{"formula": "Al2FeRu", "sg": "Fm-3m", "case": "(110) slab, 6.2-Å-thick slab", "xc": "DFT (PBEsol)", "work function φ [eV]": 4.81}
{"formula": "BaZn2", "sg": "C2/c", "case": "neutral Zn vacancy, Zn-rich", "xc": "DFT (r2SCAN)", "defect formation energy (no ionic relaxation) [eV]": 0.91}